| formula | space group | theory | energy above the convex hull [meV/atom] | cohesive energy [eV atom⁻¹] | D(E_F) [per eV per atom] | unrenormalised electronic heat capacity coefficient [mJ/(mol K²)] | density [g/cc] | formation energy per atom including spin-orbit coupling [eV atom⁻¹] |
|---|---|---|---|---|---|---|---|---|
| Ni5Ir | C2/m | r2SCAN | 15 | 5.06 | 1.11 | 15.66 | 11.9 | 0.003 |
| Pd7ZnBi2As2 | C2/m | r2SCAN | 86 | 3.67 | 0.41 | 11.6 | 10.17 | -0.288 |